Calculated properties

Within r2SCAN meta-GGA, a single molybdenum impurity atom in gamma-Nb₄N₃ in I4/mmm, #139 is found to have a solution energy of Mo of 0.68 eV, a Mo solution enthalpy at saturation of 0.69 eV and a Mo solute misfit volume ΔV of -2.0 Å^3.